DFT results

r2SCAN+rVV10 run on CsAu2UI8 (C2/m, #12) finished: Vzz at the Cs nucleus = -3.67 ×10²¹ V/m², Cs quadrupolar asymmetry parameter ηQ = 0.46, Cs quadrupolar coupling constant CQ (absolute value) = 0.305 MHz, position of the highest-frequency peak in the cesium NQR spectrum = 0.064 MHz
r2SCAN run on La2Cu3Au2 (C2/m, #12) finished: Vzz at the La nucleus = -3.60 ×10²¹ V/m², La quadrupolar coupling constant CQ (absolute value) = 17.9 MHz, position of the highest-frequency peak in the lanthanum NQR spectrum = 3.84 MHz
r2SCAN run on Y2RhPt3Ga4 (P-4m2) finished: Vzz at the Y nucleus = 3.18 ×10²¹ V/m², Y quadrupolar asymmetry parameter ηQ = 0.09, Vzz at the Rh nucleus = 3.25 ×10²¹ V/m², Rh quadrupolar asymmetry parameter ηQ = 0.00
r2SCAN run on La2Pd5Ga (I4mm, #107) finished: Vzz at the La nucleus = 8.32 ×10²¹ V/m², La quadrupolar asymmetry parameter ηQ = 0.10, La quadrupolar coupling constant CQ (absolute value) = 41.5 MHz, position of the highest-frequency peak in the lanthanum NQR spectrum = 8.88 MHz, Vzz at the Ga nucleus = 11.9 ×10²¹ V/m², Ga quadrupolar asymmetry parameter ηQ = 0.00
r2SCAN run on BiNbSe2 (R-3m) finished: Vzz at the Bi nucleus = 60.3 ×10²¹ V/m², Bi quadrupolar asymmetry parameter ηQ = 0.00, Bi quadrupolar coupling constant CQ (absolute value) = 615 MHz, position of the highest-frequency peak in the bismuth NQR spectrum = 103 MHz, Vzz at the Nb nucleus = -7.45 ×10²¹ V/m², Nb quadrupolar asymmetry parameter ηQ = 0.00
r2SCAN run on MnPdAuZn (I-4m2, #119) finished: Vzz at the Mn nucleus = -0.31 ×10²¹ V/m², Mn quadrupolar asymmetry parameter ηQ = 0.00, Mn quadrupolar coupling constant CQ (absolute value) = 2.47 MHz, position of the highest-frequency peak in the manganese NQR spectrum = 0.741 MHz
r2SCAN+rVV10 run on RbLi2AsI6 (R-3, #148) finished: Vzz at the I nucleus = 42.7 ×10²¹ V/m², I quadrupolar asymmetry parameter ηQ = 0.07, I quadrupolar coupling constant CQ (absolute value) = 710 MHz, position of the highest-frequency peak in the iodine NQR spectrum = 213 MHz
r2SCAN+rVV10 run on La4CBiTe (Cmcm, #63) finished: Vzz at the Te nucleus = 5.07 ×10²¹ V/m², Te quadrupolar asymmetry parameter ηQ = 0.57